Calculated properties

We ran TASK on KNaIn<sub>2</sub>Br<sub>4</sub> (space group P2/m, monoclinic) and found that its mean electron effective mass is 0.79 electron masses. When RbAg<sub>3</sub>S<sub>2</sub> (space group C2/m, monoclinic) is calculated with r2SCAN, the mean electron effective mass is 0.27 electron masses. When SrCaCuO3 (space group Imm2) is calculated with r2SCAN, the mean electron effective mass is 1.80 electron masses. We ran r2SCAN on V<sub>2</sub>O<sub>3</sub>(SeO<sub>3</sub>)<sub>2</sub> (space group P2<sub>1</sub>/c, monoclinic) and found that its mean electron effective mass is 8.90 electron masses.